## Zr(NH3)F4 (P-1)
r2SCAN+rVV10 results
energy cost of exfoliation per unit area (ΔE_exf): 32.7 meV/Å²
per-atom exfoliation energy: 41 meV per atom
ionisation energy I of the free-standing layer: 7.76 eV
1L electron affinity: 1.88 eV

## InGaS3 (P31c)
r2SCAN+rVV10 results
energy cost of exfoliation per unit area (ΔE_exf): 17.3 meV/Å²